Calculated properties

Ba2 Ca1 Se4 Y1 (No. 10) / r2SCAN+rVV10 / ω$_p$: 3.21 eV / root-mean-square Fermi velocity: 6.78 ×10⁵ m/s / interconnect figure of merit ρλ: 32.5 ×10⁻¹⁶ Ω m² / min. plasma freq.: 3.04 eV / maximum plasma frequency: 3.33 eV / best-axis ρλ: 30.4 ×10⁻¹⁶ Ω m²
YPd7Te2 (I4/mmm) / DFT (r2SCAN) / real relative permittivity (n² − k²) at 633 nm: -1.6 / ε$_2$ at 633 nm: 21
Cr2 Ni1 S4 (No. 12) / DFT (r2SCAN) / modulus of rigidity: 54.6 GPa / elastic modulus: 134 GPa / Poisson's ratio: 0.23 / crystallographic density D$_x$: 4.28 g/cm³ / bulk modulus: 80.0 GPa / elastic anisotropy index Aᵁ: 0.32
Au1 Ni1 Rh1 Sc1 (No. 47) / r2SCAN+SOC / m$_{orb}$(Ni) for M ∥ b: 0.032 μB / m$_{orb}$(Au) for M ∥ b: 0.019 μB / Au orbital moment for magnetization along the c axis: 0.019 μB
copper(I) phosphate (Cu$_3$PO$_4$) (No. 31), (111) face / r2SCAN+U+rVV10 / surface energy σ: 0.85 J m-2
C$_{12}$H$_{16}$AgBF$_4$N$_4$O$_2$ (No. 81) / r2SCAN+rVV10 / average on-site force constant of Ag: 52 N/m / average on-site force constant of B: 595 N/m / average on-site force constant of C: 840 N/m / average on-site force constant of O: 458 N/m / average on-site force constant of N: 681 N/m / average on-site force constant of H: 226 N/m
Al1 O3 V1 (No. 2), (001) face, top layer V, then 3 O, from the bulk band edges / hybrid DFT (HSE06) / surface electron affinity: 2.08 eV
Fe1 La2 Mn1 Si4 (No. 38) / DFT (r2SCAN) / Bader volume averaged over La sites: 21.4 Å³ / Bader volume averaged over Mn sites: 13.6 Å³ / Bader volume averaged over Fe sites: 14.7 Å³ / Bader volume averaged over Si sites: 20.4 Å³
Sr$_2$Cu$_{0.25}$Pd$_{0.75}$O$_3$ (No. 71), random mixed crystal / DFT (r2SCAN) / average first-neighbour Cu–O interatomic distance: 1.95 Å / average first-neighbour Pd–O interatomic distance: 2.03 Å
C$_5$H$_8$N$_2$O$_5$ (No. 2) / r2SCAN+rVV10 / modulus of rigidity: 10.4 GPa / elastic modulus: 27.0 GPa / Poisson's ratio: 0.30 / crystallographic density D$_x$: 1.75 g/cm³ / bulk modulus: 18.1 GPa / elastic anisotropy index Aᵁ: 5.2
Mg6Ga5Al (Immm) / DFT (r2SCAN) / resistivity × MFP, worst axis: 11.0 ×10⁻¹⁶ Ω m²
Ga0.8125Al0.1875N/Ga0.5Al0.5N heterojunction, pseudomorphic on Ga0.8125Al0.1875N(10−10) / HSE06+SOC / conduction-band offset (Ga0.5Al0.5N minus Ga0.8125Al0.1875N): 0.325 eV / theoretical bandgap of Ga0.8125Al0.1875N: 3.62 eV / theoretical bandgap of Ga0.5Al0.5N: 4.11 eV
Ca2Pd4CuGa3 (P-4m2) / DFT (r2SCAN) / elastic constant C$_{11}$: 114 GPa / elastic constant C$_{12}$: 81.2 GPa / elastic constant C$_{13}$: 92.2 GPa / elastic constant C$_{33}$: 137 GPa / elastic constant C$_{44}$: 28.9 GPa / elastic constant C$_{66}$: 38.9 GPa
Ga2 N4 W1 (No. 33) / DFT (r2SCAN) / average volume per atom: 13.3 Å3/atom
Au8 Nb1 (No. 139) / DFT (r2SCAN) / reflectivity for light of wavelength 450 nm: 51 % / reflectivity for light of wavelength 550 nm: 60 % / reflectivity for light of wavelength 633 nm: 65 % / reflectivity for light of wavelength 650 nm: 67 %
Ir1 Ni3 Pt3 (No. 148) / DFT (PBEsol) / formation energy from the elements: 0.00 eV atom⁻¹